Computed values

- La2FeRhO6 in R-3: PBEsol (remark: other calculations of this phase find no net moment) magnetic moment per formula unit 5.0 μB
- Y3Ni in Pnma: r2SCAN net magnetic moment per formula unit 0.69 μB
- AsTe3 in R-3: r2SCAN+rVV10 magnetic moment 0.00 μB/formula unit
- TiIrCoSi in F-43m: PBEsol (remark: not the ground state) total magnetic moment per formula unit 1.99 μB
- Zn4InP5 in P2/m: r2SCAN+rVV10 magnetic moment per formula unit 0.00 μB
- SnVO4 in I41md: HSE06 total magnetic moment 0.00 μB per formula unit
- ZnNi3Mn5F18 in P321: r2SCAN+U net magnetic moment 19.00 μB per formula unit
- Zr2W3Si4 in Pnma: r2SCAN total spin moment 0.00 μB per formula unit
- Li6YBi3 in P-3m1: r2SCAN magnetic moment 0.00 μB per formula unit
- Sr2YbIn2H2 in I4/mmm: r2SCAN total spin moment per formula unit 0.00 μB
- MnNbCo4 in F-43m: PBEsol total magnetic moment per formula unit 7.06 μB
- AmCl4 in P-1: r2SCAN+rVV10 net moment 6.0 μB/formula unit
- Cr2SSe in P3m1: PBEsol (remark: another spin order may be lower) magnetic moment per formula unit 8.0 μB
- CaGa2H2 in P-3m1: r2SCAN total magnetic moment 0.00 μB/formula unit
- Na4BaTe2 in Pm: r2SCAN+rVV10 total spin moment 0.00 μB per formula unit
- Ta3MoSeS7 in R3m: r2SCAN+rVV10 total spin moment 1.95 μB per formula unit